Formula	Symmetry	Case	Theory	Energy of cleavage [J/m^2]
rhombohedral BiSbS3	R3m, #160	nanosheet, 2 layers	DFT (LDA)	0.32
HfZrSe4	C2/m	sheet, 2 layers	PET-OMAD-S+D3(BJ) (machine-learned potential)	0.78
Al2SeS	R3m	sheet, 1 layer	PBE+D3(BJ)	0.28
hexagonal boron nitride (BN)	P-6m2, #187	nanosheet, 3 layers	DFT (LDA)	0.16
HfSn2Se6	C2/m	sheet, 2 layers	optB88-vdW	0.36
orthorhombic PbSn3O4	Amm2, #38	nanosheet, 2 layers	PET-OMat-S+D3(BJ) (machine-learned potential)	0.55
monoclinic MoWTe4	C2/m, #12	nanosheet, 4 layers	r2SCAN+rVV10	0.38
rhombohedral BiSbSeTe2	R3m, #160	nanosheet, 1 layer	PET-OMAD-S+D3(BJ) (machine-learned potential)	0.70